Simulation summary

[r²SCAN+rVV10] Ba2Sc2Sb2S (#139): magnitude of the spin contribution to the scandium magnetic moment in the presence of SOC = 0.24 μB, total ms (with SOC) = 1.33 μB per formula unit
[r²SCAN+rVV10] Sr5Ge2Sb2 (#64): magnitude of the spin contribution to the germanium magnetic moment in the presence of SOC = 0.16 μB
[DFT-r2SCAN] Ta3CoAl2N (#227): magnitude of the spin contribution to the cobalt magnetic moment in the presence of SOC = 0.89 μB
[r²SCAN+rVV10] KCuOsCl6 (#5): magnitude of the spin contribution to the copper magnetic moment in the presence of SOC = 0.39 μB, magnitude of the spin contribution to the osmium magnetic moment in the presence of SOC = 0.79 μB, total ms (with SOC) = 1.88 μB per formula unit
[DFT-r2SCAN] Yb2OS2 (P21/c): magnitude of the spin contribution to the ytterbium magnetic moment in the presence of SOC = 0.72 μB, magnitude of the spin contribution to the sulfur magnetic moment in the presence of SOC = 0.12 μB, total ms (with SOC) = 1.80 μB per formula unit
[r²SCAN+U] CrTa3(PO4)6 (R3): magnitude of the spin contribution to the chromium magnetic moment in the presence of SOC = 2.43 μB, total ms (with SOC) = 3.00 μB per formula unit
[DFT-r2SCAN] U2RhSi3 (#191): magnitude of the spin contribution to the uranium magnetic moment in the presence of SOC = 2.13 μB
[DFT-r2SCAN] Sc3HfAl4 (Pmma): magnitude of the spin contribution to the hafnium magnetic moment in the presence of SOC = 0.28 μB